Q: What does r²SCAN+rVV10 give for the V(110)/Hf-terminated SrHfO3(010) (orthorhombic perovskite type) interface (remark: this method failed a lab check: a work of adhesion's change between two substrates)?
A: The work of separation is 2.04 J/m², the work of adhesion (at most twice the metal's surface energy) is 2.04 J/m² and the contact angle is 108 degrees.

Task: estimate the r²SCAN+rVV10 result for orthorhombic FeSe2(101) grown on tetragonal Cu2ZnGeTe4(001).
Answer: work of separation 0.847 J/m², shortest distance across 2.50 Å and interface dipole -0.198 eV

In the lab, Sn on MgO shows a work of adhesion of 0.121 J/m² (single crystal, (100) face, 873 K, liquid metal, from contact angle).
Task: estimate the r²SCAN+rVV10 result for the Sn(100)/MgO(110) (rock salt type) interface (remark: this method failed a lab check: a work of adhesion's change between two substrates).
Answer: work of separation 0.97 J/m², work of adhesion (at most twice the metal's surface energy) 0.97 J/m² and contact angle 51 degrees

Task: estimate the r²SCAN+rVV10 result for rhombohedral Al2O3(0001) grown on hexagonal MoSe2(0001).
Answer: work of separation 0.410 J/m², shortest distance across 2.82 Å and interface dipole 0.420 eV

Task: estimate the r²SCAN+rVV10 result for Im-3m V(100) on Pnnm Ti2Se(100).
Answer: work of separation 3.44 J/m², shortest distance across 2.35 Å and contact potential -0.0419 eV

Q: What does r²SCAN+rVV10 give for rhombohedral CdCN2(01-12) grown on tetragonal Cu2ZnSnS4(100)?
A: The work of separation is 0.34 J/m², the shortest distance across is 1.79 Å and the interface dipole is -1.06 eV.

Q: What does r²SCAN+rVV10 give for cubic CdS(110) grown on tetragonal MgF2(110)?
A: The work of separation is 0.32 J/m², the shortest distance across is 2.40 Å and the interface dipole is 0.28 eV.

Task: estimate the r²SCAN+rVV10 result for hexagonal Ru(10-10) grown on orthorhombic Cu3Al(021).
Answer: work of separation 4.79 J/m², shortest distance across 2.61 Å and contact potential 0.161 eV

Task: estimate the r²SCAN+rVV10 result for cubic Ca3SnO(100) grown on hexagonal AlN(10-10).
Answer: work of separation 1.65 J/m², shortest distance across 1.79 Å and interface dipole -1.36 eV

Q: What does r²SCAN+rVV10 give for R-3m Ba2NF(10-11) on Cmce P(010)?
A: The work of separation is 0.53 J/m² and the shortest distance across is 3.25 Å.

Q: What does r²SCAN+rVV10 give for cubic LaMg(111) grown on rhombohedral ZnSnF6(01-12) (remark: this method failed a lab check: work of separation)?
A: The work of separation is 3.44 J/m².

Task: estimate the r²SCAN+rVV10 result for cubic K2SiF6(111) grown on rhombohedral Sb2TeSe2(0001).
Answer: work of separation 0.19 J/m² and shortest distance across 3.43 Å

Task: estimate the r²SCAN+rVV10 result for cubic SrF2(110) grown on cubic Mg3NF3(100).
Answer: work of separation 0.817 J/m², shortest distance across 1.97 Å and interface dipole -0.768 eV

Task: estimate the r²SCAN+rVV10 result for P-3m1 MgBr2(0001) on Cmce P(010).
Answer: work of separation 0.230 J/m², shortest distance across 3.61 Å and interface dipole -0.111 eV

Task: estimate the r²SCAN+rVV10 result for orthorhombic Ni2Ge(001) grown on cubic Ca(100).
Answer: work of separation 2.72 J/m², shortest distance across 2.73 Å and contact potential 2.05 eV

Q: What does r²SCAN+rVV10 give for cubic La2Hf2O7(110) grown on cubic PbTe(110)?
A: The work of separation is 0.44 J/m², the shortest distance across is 2.29 Å and the interface dipole is -1.83 eV.